{"compound": "Ge4Se3S", "space_group": "Pmn21", "method": "HSE06 + SOC", "intrinsic S at T = 600 K (DOS scattering model) [uV/K]": -153, "intrinsic S at T = 900 K (DOS scattering model) [uV/K]": -65}
{"compound": "Cd3ZnO4", "space_group": "Pmn21", "method": "r2SCAN + SOC", "remark": "The undoped crystal's own electrons and holes change the coefficient by 10 μV/K or more up to 10¹⁸ per cm³ at 300 K, up to 10¹⁹ at 600 K and up to 10²⁰ at 900 K, and the second set's often at heavier doping and lower temperature too. Those values, of which some even have their sign reversed, hang on the gap, and on giving electrons and holes the same relaxation time. r2SCAN usually makes a gap too narrow. HSE06 gives these bands a gap of 1.29 eV", "intrinsic S at T = 300 K (DOS scattering model) [uV/K]": -369, "intrinsic S at T = 600 K (DOS scattering model) [uV/K]": -163, "intrinsic S at T = 900 K (DOS scattering model) [uV/K]": -107}
{"compound": "BiRuTe", "space_group": "P21/c", "method": "r2SCAN + SOC", "remark": "The undoped crystal's own electrons and holes change the coefficient by 10 μV/K or more up to 10¹⁹ per cm³ at 600 K and up to 10²⁰ at 900 K, and the second set's often at heavier doping and lower temperature too. Those values, of which some even have their sign reversed, hang on the gap, and on giving electrons and holes the same relaxation time. r2SCAN usually makes a gap too narrow. HSE06 gives these bands a gap of 0.76 eV", "intrinsic S at T = 300 K (DOS scattering model) [uV/K]": -7, "intrinsic S at T = 600 K (DOS scattering model) [uV/K]": -72, "intrinsic S at T = 900 K (DOS scattering model) [uV/K]": -75}
{"compound": "SrCuSbOSe2", "space_group": "P21/m", "method": "HSE06 + SOC", "intrinsic S at T = 900 K (DOS scattering model) [uV/K]": -933}
{"compound": "HgSnSe", "space_group": "P3m1", "method": "r2SCAN + SOC", "remark": "The undoped crystal's own electrons and holes change the coefficient by 10 μV/K or more up to 10²⁰ per cm³ at 300 K, up to 10²¹ at 600 K and up to 10²¹ at 900 K, and the second set's often at heavier doping and lower temperature too. Those values, of which some even have their sign reversed, hang on the overlap, and on giving electrons and holes the same relaxation time. r2SCAN can close a real gap. HSE06 gives these bands no gap", "intrinsic S at T = 300 K (DOS scattering model) [uV/K]": -10, "intrinsic S at T = 600 K (DOS scattering model) [uV/K]": -7, "intrinsic S at T = 900 K (DOS scattering model) [uV/K]": -2}
{"compound": "KAgSe", "space_group": "P4/nmm", "method": "HSE06 + SOC", "intrinsic S at T = 900 K (DOS scattering model) [uV/K]": -750}
{"compound": "zirconium trisulfide", "space_group": "Cmcm", "method": "r2SCAN + SOC", "remark": "The undoped crystal's own electrons and holes change the coefficient by 10 μV/K or more up to 10¹⁸ per cm³ at 900 K, and the second set's often at heavier doping and lower temperature too. Those values hang on the gap, and on giving electrons and holes the same relaxation time. r2SCAN usually makes a gap too narrow. HSE06 gives these bands a gap of 1.82 eV", "intrinsic S at T = 900 K (DOS scattering model) [uV/K]": -636}
{"compound": "Cs2PdI2Br4", "space_group": "I4/mmm", "method": "r2SCAN + SOC", "remark": "The undoped crystal's own electrons and holes change the coefficient by 10 μV/K or more up to 10¹⁹ per cm³ at 600 K and up to 10²⁰ at 900 K, and the second set's often at heavier doping and lower temperature too. Those values, of which some even have their sign reversed, hang on the gap, and on giving electrons and holes the same relaxation time. r2SCAN usually makes a gap too narrow. HSE06 gives these bands a gap of 1.02 eV", "intrinsic S at T = 300 K (DOS scattering model) [uV/K]": -747, "intrinsic S at T = 600 K (DOS scattering model) [uV/K]": -418, "intrinsic S at T = 900 K (DOS scattering model) [uV/K]": -310}
{"compound": "NdN", "space_group": "Fm-3m", "method": "r2SCAN + SOC", "remark": "The undoped crystal's own electrons and holes change the coefficient by 10 μV/K or more up to 10¹⁹ per cm³ at 300 K, up to 10²⁰ at 600 K and up to 10²⁰ at 900 K, and the second set's often at heavier doping and lower temperature too. Those values, of which some even have their sign reversed, hang on the gap, and on giving electrons and holes the same relaxation time. r2SCAN usually makes a gap too narrow. In the DFT code and without spin-orbit coupling, HSE06 gives these bands a gap of 0.58 eV", "intrinsic S at T = 300 K (DOS scattering model) [uV/K]": -193, "intrinsic S at T = 600 K (DOS scattering model) [uV/K]": -128, "intrinsic S at T = 900 K (DOS scattering model) [uV/K]": -106}
{"compound": "delafossite CuRhO2", "space_group": "R-3m", "method": "r2SCAN + SOC", "remark": "The undoped crystal's own electrons and holes change the coefficient by 10 μV/K or more up to 10¹⁹ per cm³ at 900 K, and the second set's often at heavier doping and lower temperature too. Those values, of which some even have their sign reversed, hang on the gap, and on giving electrons and holes the same relaxation time. r2SCAN usually makes a gap too narrow. HSE06 gives these bands a gap of 2.26 eV", "intrinsic S at T = 600 K (DOS scattering model) [uV/K]": -816, "intrinsic S at T = 900 K (DOS scattering model) [uV/K]": -558}
{"compound": "La2Bi4O9", "space_group": "C2", "method": "r2SCAN + SOC", "intrinsic S at T = 900 K (DOS scattering model) [uV/K]": -383}
{"compound": "Bi2SeS2", "space_group": "R-3m", "method": "HSE06 + SOC", "intrinsic S at T = 300 K (DOS scattering model) [uV/K]": -1000, "intrinsic S at T = 600 K (DOS scattering model) [uV/K]": -522, "intrinsic S at T = 900 K (DOS scattering model) [uV/K]": -346}
{"compound": "LiBa2Si3", "space_group": "Fddd", "method": "HSE06 + SOC", "intrinsic S at T = 300 K (DOS scattering model) [uV/K]": -384, "intrinsic S at T = 600 K (DOS scattering model) [uV/K]": -69}
{"compound": "Bi2ZnPdO6", "space_group": "R3", "method": "HSE06 + SOC", "intrinsic S at T = 900 K (DOS scattering model) [uV/K]": -968}
{"compound": "MgGeSe2", "space_group": "P-3m1", "method": "HSE06 + SOC", "intrinsic S at T = 900 K (DOS scattering model) [uV/K]": -694}
{"compound": "tantalum diantimonide", "space_group": "C2/m", "method": "r2SCAN + SOC", "remark": "The undoped crystal's own electrons and holes change the coefficient by 10 μV/K or more up to 10²⁰ per cm³ at 300 K, up to 10²¹ at 600 K and up to 10²¹ at 900 K, and the second set's often at heavier doping and lower temperature too. Those values, of which some even have their sign reversed, hang on the overlap, and on giving electrons and holes the same relaxation time. HSE06 gives these bands no gap", "intrinsic S at T = 300 K (DOS scattering model) [uV/K]": -17, "intrinsic S at T = 600 K (DOS scattering model) [uV/K]": -23, "intrinsic S at T = 900 K (DOS scattering model) [uV/K]": -19}